Formula; Symmetry; System; Theory; Remark; Result
AgCl6CoMn; P-31c; -; r2SCAN+U; -; "product of resistivity and electron mean free path along the least favourable axis 110 ×10⁻¹⁶ Ω m²; transport spin polarization 100 %"
FeGa3Pt2U3; P-6; -; LDA; -; magnetic moment 0.4 μB per atom
CaMn8S16; P-3m1; -; r2SCAN+rVV10; -; "Bader volume averaged over Ca sites 14.0 Å³; Bader volume averaged over Mn sites 9.1 Å³; Bader volume averaged over S sites 24.6 Å³"
BiC3CoO3; I4_1/amd; As substitutional on O (AsO); the study of a defect (r2SCAN+rVV10, against HSE06's band edges); -; defect formation energy at mid-gap under the most favorable growth conditions 3.18 eV
F-43m TaRuSb(110) on Pnma GeS(001), fit 2; -; -; r2SCAN+rVV10 with HSE06 band edges; -; "ΔEv (TaRuSb relative to GeS) -0.0180 eV; ΔEc (TaRuSb relative to GeS) -0.460 eV"
AlZn3; R-3m; -; r²SCAN; -; "basal-plane ρe-ph at 300 K 5.223 micro-ohm cm; c-axis resistivity due to electron-phonon scattering at 300 K 6.156 micro-ohm cm; electron-phonon coupling parameter 0.471; electronic mean free path ℓ at 300 K 13.83 nm"
Au2PtZn; I-4m2; neutral Au vacancy defect (VAu) (site 1 of 2), cell size N_atoms = 32; HSE; -; average DOS within approximately ±0.4 eV of the Fermi level 0.224 states/eV per atom
AgCl6CrCs2 double perovskite; Fm-3m; -; r2SCAN+U+rVV10; -; E_form -1.7 eV per atom
MgPtRhSc; F-43m; -; RPA@r2SCAN; -; E_form -1.0 eV per atom
MnPt4Sn3Sr2; P-4m2; -; r²SCAN; -; "Bader volume averaged over Sr sites 19.0 Å³; Bader volume averaged over Mn sites 14.8 Å³; Bader volume averaged over Pt sites 27.6 Å³; Bader volume averaged over Sn sites 21.0 Å³"
Hf2RuSi2; P4/mbm; -; r²SCAN; -; "a-axis lattice constant 6.279 angstrom; lattice constant c 4.102 angstrom; volumetric mass density 10.56 g/cc; ⟨dNN⟩ 2.515 angstrom; smallest interatomic separation 2.405 angstrom"
Al3CoCuNiZr3; P-6; -; r²SCAN; -; "zirconium 4d density of states at the Fermi energy per eV per zirconium atom 0.38; cobalt 3d density of states at the Fermi energy per eV per cobalt atom 0.29; nickel 3d density of states at the Fermi energy per eV per nickel atom 0.16; copper 3d density of states at the Fermi energy per eV per copper atom 0.081; aluminum 3p density of states at the Fermi energy per eV per aluminum atom 0.11"
cubic Ir (111)/hexagonal LiPd (0001); -; -; r2SCAN+rVV10; -; "work of separation per unit area 3.79 J/m²; minimum interfacial distance 2.67 angstrom; Φ(Ir) − Φ(LiPd) 1.83 eV"
HLiNd2O3; Immm; at a temperature of 300 K; r²SCAN; -; "κ_lat 5.4 W/(m K); phonon thermal conductivity of the isotopically pure crystal 5.5 W/(m K); lattice thermal conductivity of a polycrystal with 100 nm grains 3.7 W/(m K); phonon thermal diffusivity 2.1 mm²/s; CV per unit volume 2.59 MJ/(m³ K)"
WPt5Cu2; I4/mmm; -; r²SCAN; -; "tungsten 5d density of states at the Fermi energy per eV per tungsten atom 2.16; platinum 5d density of states at the Fermi energy per eV per platinum atom 0.67; copper 3d density of states at the Fermi energy per eV per copper atom 0.31"
MoSe8W3; P-6m2; -; r2SCAN + spin-orbit coupling; The undoped crystal's own electrons and holes change the coefficient by 10 μV/K or more up to 10¹⁸ per cm³ at 900 K, and the second set's often at heavier doping and lower temperature too. Those values hang on the gap, and on giving electrons and holes the same relaxation time. r2SCAN usually makes a gap too narrow. HSE06 gives these bands a gap of 1.30 eV; "undoped Seebeck coefficient at 600 K in the density-of-states scattering model 402 μV K⁻¹; undoped Seebeck coefficient at 900 K in the density-of-states scattering model 303 μV K⁻¹"
CaMg7Zn5; Imm2; -; r²SCAN; -; "CIE L* 91; a* coordinate in CIELAB color space -1; CIELAB b* (+ yellow, − blue) 0.00; metric chroma C*ab 1"
Br6HfTi; P-31m; +1.5% (11-20) biaxial strain; PBEsol+DMFT; -; "maximum PM-phase persistent d-shell moment 1.669 μ_B; largest instantaneous d-shell magnetic moment 1.967 μ_B"
Cu2O5Y2; Pna2_1; -; r²SCAN; -; calculated nonpolar reference bandgap 0.45 eV
CoPd6Zn; P-3m1; superlattice with a 2 + 2 repeat; GGA-PBEsol; -; calculated VBM–CBM gap 0.0 eV
topaz (Al2F2O4Si); -; free holes; HSE06 + spin-orbit coupling; -; "Seebeck coefficient (1e+18 cm⁻³ doping, 900 K) 769 μV K⁻¹; Seebeck coefficient (1e+19 cm⁻³ doping, 900 K) 571 μV K⁻¹; Seebeck coefficient (1e+20 cm⁻³ doping, 900 K) 373 μV K⁻¹; Seebeck coefficient (1e+21 cm⁻³ doping, 900 K) 181 μV K⁻¹"
CuMn2O4; Imma; -; r2SCAN+U; -; local magnetic moment on Cu -0.16 μ_B
CsF5PdRb2; P4/mbm; free holes; r2SCAN + spin-orbit coupling; The holes are so heavy that they may hop rather than move in bands, which the calculation assumes; "Seebeck coefficient (1e+18 cm⁻³ doping, 900 K) 895 μV K⁻¹; Seebeck coefficient (1e+19 cm⁻³ doping, 900 K) 700 μV K⁻¹; Seebeck coefficient (1e+20 cm⁻³ doping, 900 K) 502 μV K⁻¹; Seebeck coefficient (1e+21 cm⁻³ doping, 900 K) 303 μV K⁻¹"
Ca8RhZn2; C2/m; -; r²SCAN; -; "calcium 3d density of states at the Fermi energy per eV per calcium atom 0.82; rhodium 4d density of states at the Fermi energy per eV per rhodium atom 0.18; zinc 3d density of states at the Fermi energy per eV per zinc atom 0.005"